Calculations on NbTi4S5Se5 [P3m1] with optB88-vdW yield a density of electronic states g(E) within roughly 0.4 eV on either side of the Fermi level of 0.414 states/eV per atom.